First-principles data

1. Ba2ZrOSe3 [Immm]: r2SCAN+rVV10 electron DOS effective mass 0.70 m0, NC (300 K) 1.5e+19 per cm³, gap to the next-higher conduction band 0.57 eV, hole effective mass 0.60 m0, DOS effective mass m*_DOS (holes) 0.69 m0, valence-band effective DOS at room temperature 1.4e+19 per cm³
2. orthorhombic Ca2AlCrO5 [#46]: r2SCAN+U calculated lowest direct bandgap 2.94 eV
3. orthorhombic Zr6Ru5Zn [#71]: r²SCAN orbital-resolved DOS at EF for Zr 4d (eV⁻¹ per Zr atom) 0.34, orbital-resolved DOS at EF for Ru 4d (eV⁻¹ per Ru atom) 0.24, orbital-resolved DOS at EF for Zn 3d (eV⁻¹ per Zn atom) 0.012
4. ZnV2O6 [Amm2]: SOGGA E_form -2.07 eV/atom
5. cubic Cu3HfTe4 [#215]: r2SCAN+rVV10 average volume per atom 25.9 Å³/atom
6. hexagonal Sr5As3H [#193], (0001) surface plane, terminated by a half-occupied layer of Sr2H, with Sr3As3 beneath, from the bulk band edges: r2SCAN+rVV10 surface ionization potential 2.32 eV
7. orthorhombic BaSnS3 [#62], S_i: HSE06 trap level Et − Ev (+2/+1) 0.50 eV, trap depth Ec − Et (+2/+1) 1.18 eV, trap level Et − Ev (+1/0) 0.70 eV, trap depth Ec − Et (+1/0) 0.98 eV
8. trigonal Na2CdTeS [#156]: HSE06 calculated band gap 2.27 eV
9. rhombohedral K3Bi3SnS8 [#166]: HSE06 calculated band gap 1.92 eV
10. cubic IrAs3 [#204]: r²SCAN hull distance 0.0 meV per atom, E_coh 4.43 eV/atom, volumetric mass density 8.97 g/cm^3, ΔEf with SOC -0.488 eV/atom; vs lab value: density 9.12 g/cm³ (skutterudite, 298 K, X-ray density)
11. tetragonal TiPt8 [#139]: PBEsol+SOC superconducting Tc for a Coulomb pseudopotential of 0.10 0.11 K, superconducting Tc for a Coulomb pseudopotential of 0.16 0.00 K
12. orthorhombic Pt3S2 [#65]: r2SCAN+rVV10 second-highest principal plasma energy divided by the highest 0.52, solar-weighted absorptance of a planar surface 43 %, daylight transmittance at a film thickness of 10 nm 25 %, negative of the ratio of the real to the imaginary part of the permittivity at 633 nm 0.12, optical reflectance for 633 nm light 57 %, polarised reflectance contrast ΔR at 633 nm 27 points